CdIn4As4S (space group R3m, #160) by r2SCAN+rVV10 -> vibrational free energy at 50 K 27 meV atom⁻¹, vibrational free energy at 100 K 21 meV atom⁻¹, vibrational free energy at 298 K -38 meV atom⁻¹, vibrational free energy at 600 K -187 meV atom⁻¹, vibrational free energy at 1000 K -446 meV atom⁻¹
BaVO2(AsO4) (space group P21/c, #14) by r²SCAN -> vibrational free energy at 50 K 72 meV atom⁻¹, vibrational free energy at 100 K 69 meV atom⁻¹, vibrational free energy at 200 K 59 meV atom⁻¹, vibrational free energy at 298 K 40 meV atom⁻¹, vibrational free energy at 600 K -50 meV atom⁻¹, vibrational free energy at 1000 K -224 meV atom⁻¹
Hg3BeSe4 (space group I-42m, #121) by r2SCAN+rVV10 -> vibrational free energy at 50 K 26 meV atom⁻¹, vibrational free energy at 100 K 18 meV atom⁻¹, vibrational free energy at 200 K -12 meV atom⁻¹, vibrational free energy at 298 K -51 meV atom⁻¹, vibrational free energy at 600 K -216 meV atom⁻¹, vibrational free energy at 1000 K -494 meV atom⁻¹
CH3O3PSn (space group P21/c, #14) by r2SCAN+rVV10 -> vibrational free energy at 50 K 157 meV atom⁻¹, vibrational free energy at 100 K 155 meV atom⁻¹, vibrational free energy at 200 K 146 meV atom⁻¹, vibrational free energy at 298 K 132 meV atom⁻¹, vibrational free energy at 600 K 63 meV atom⁻¹, vibrational free energy at 1000 K -72 meV atom⁻¹